Computed values

## hexagonal TaB2(10-12)/hexagonal Mg(10-10) interface, coincidence cell 4
r2SCAN+rVV10 results
work of separation per unit area: 2.39 J/m²
shortest nearest-neighbour distance across the interface: 2.47 Å
work function difference (TaB2 minus Mg): 0.446 eV

## orthorhombic PbO(100)/rhombohedral CuAlO2(11-20) interface
r2SCAN+rVV10 results
work of separation per unit area: 0.573 J/m²
shortest nearest-neighbour distance across the interface: 1.82 Å
interface dipole: -0.983 eV

## orthorhombic TiSi(110)/rocksaline MgMoN2(0001) interface
r2SCAN+rVV10 results
remark: this method failed a lab check: work of separation
work of separation per unit area: 1.60 J/m²

## Bi(0001) bonded to RuSi(110) (caesium chloride structure)
r2SCAN+rVV10 results
interface separation energy: 1.22 J/m²
work of adhesion W_ad (at most 2γ_metal): 0.62 J/m²
wetting angle: 0 deg
equilibrium interfacial distance d_0: 2.65 Å

## bcc Li(100)/cubic YSb(100) interface, coincidence cell 2
r2SCAN+rVV10 results
work of separation per unit area: 1.04 J/m²
shortest nearest-neighbour distance across the interface: 2.67 Å
work function difference (Li minus YSb): -1.00 eV

## V(110) on Nb2C(0001) (anti-CdI2 structure)
r2SCAN+rVV10 results
interface separation energy: 5.13 J/m²
work of adhesion W_ad (at most 2γ_metal): 5.13 J/m²
wetting angle: 40.9 deg
equilibrium interfacial distance d_0: 2.39 Å

## tetragonal Sn(110)/hexagonal Mg(10-11) interface, coincidence cell 4
r2SCAN+rVV10 results
work of separation per unit area: 1.42 J/m²
shortest nearest-neighbour distance across the interface: 2.87 Å
work function difference (Sn minus Mg): 0.665 eV

## Fm-3m Rb2O(110) on I41/amd ScVO4(101)
r2SCAN+rVV10 results
work of separation per unit area: 2.00 J/m²
shortest nearest-neighbour distance across the interface: 1.89 Å
interface dipole: -1.81 eV

## cubic CdSe(110)/chalcopyrite CuInTe2(110) interface
r2SCAN+rVV10 results
work of separation per unit interface area: 0.91 J/m²
smallest atom-to-atom distance between the two slabs: 2.40 Å
interface dipole: 0.15 eV

## Pm-3m Fe4N(111) on P6/mmm HfB2(0001)
r2SCAN+rVV10 results
work of separation per unit area: 5.43 J/m²
shortest nearest-neighbour distance across the interface: 2.20 Å
work function difference (Fe4N minus HfB2): 0.761 eV

## Au(111) bonded to MoSi-terminated Mo3Si(001) (A15 structure)
r2SCAN+rVV10 results
interface separation energy: 2.91 J/m²
work of adhesion W_ad (at most 2γ_metal): 2.45 J/m²
wetting angle: 0 deg
equilibrium interfacial distance d_0: 2.29 Å

## Pnma Sb2S3(100) on P4/nmm BiOCl(001)
r2SCAN+rVV10 results
work of separation per unit area: 0.218 J/m²
shortest nearest-neighbour distance across the interface: 3.34 Å
interface dipole: -0.0249 eV

## RuAl(110) bonded to ZrO2(111) (baddeleyite structure)
r2SCAN+rVV10 results
remark: this method failed a lab check: a work of adhesion's change between two substrates
interface separation energy: 1.54 J/m²
work of adhesion W_ad (at most 2γ_metal): 1.54 J/m²
wetting angle: 115 deg

## Co(0001) on Ti-ended CaTiO3(010) (orthorhombic perovskite structure)
r2SCAN+rVV10 results
remark: this method failed a lab check: a work of adhesion's change between two substrates
interface separation energy: 1.59 J/m²
work of adhesion W_ad (at most 2γ_metal): 1.59 J/m²
wetting angle: 112 deg

## cubic Ge(110)/β-SiB3(110) interface
r2SCAN+rVV10 results
work of separation per unit area: 2.42 J/m²
shortest nearest-neighbour distance across the interface: 2.03 Å
interface dipole: 0.45 eV

## hexagonal VP(10-10)/cubic CdSe(110) interface, coincidence cell 2
r2SCAN+rVV10 results
remark: this method failed a lab check: work of separation
work of separation per unit area: 0.974 J/m²

## 4H SiC(10-10)/zircon-type GdVO4(110) interface
r2SCAN+rVV10 results
work of separation per unit area: 1.36 J/m²
shortest nearest-neighbour distance across the interface: 1.62 Å
interface dipole: 0.193 eV

## hexagonal Mg(0001)/α-Pa(110) interface
r2SCAN+rVV10 results
work of separation per unit area: 2.14 J/m²
shortest nearest-neighbour distance across the interface: 3.36 Å
work function difference (Mg minus Pa): 0.210 eV

## fcc Al(100)/orthorhombic TaVO5(100) interface
r2SCAN+rVV10 results
remark: this method failed a lab check: work of separation
work of separation per unit area: 0.77 J/m²

## cubic MgAl2O4(111)/orthorhombic MgGeN2(010) interface
r2SCAN+rVV10 results
work of separation per unit area: 2.31 J/m²
shortest nearest-neighbour distance across the interface: 1.83 Å
interface dipole: -0.92 eV

## hexagonal Sm(0001)/rock-salt NdTe(100) interface
r2SCAN+rVV10 results
work of separation per unit area: 1.54 J/m²
shortest nearest-neighbour distance across the interface: 3.23 Å
work function difference (Sm minus NdTe): 0.375 eV

## monoclinic Pt5Se4(001)/cubic YH2(111) interface
r2SCAN+rVV10 results
work of separation per unit area: 1.81 J/m²
shortest nearest-neighbour distance across the interface: 1.76 Å
work function difference (Pt5Se4 minus YH2): 2.32 eV

## Co(0001) bonded to Sr-terminated SrHfO3(010) (orthorhombic perovskite structure)
r2SCAN+rVV10 results
remark: this method failed a lab check: a work of adhesion's change between two substrates
interface separation energy: 1.28 J/m²
work of adhesion W_ad (at most 2γ_metal): 1.28 J/m²
wetting angle: 120 deg

## Cu(111) bonded to MoO3(100) (molybdite structure)
r2SCAN+rVV10 results
remark: this method failed a lab check: a work of adhesion's change between two substrates
interface separation energy: 0.93 J/m²
work of adhesion W_ad (at most 2γ_metal): 0.93 J/m²
wetting angle: 120 deg